Calculated properties

## CsMo<sub>3</sub>S<sub>3</sub> (P6<sub>3</sub>/m), (0001) surface plane, 4.4 Å thick layer
r2SCAN results
surface ionisation energy: 4.19 eV

## BaGdAuSe3 (Cmcm), (011) surface, ending in Au over Se, from the bulk band edges
HSE06 results
surface ionisation energy: 5.62 eV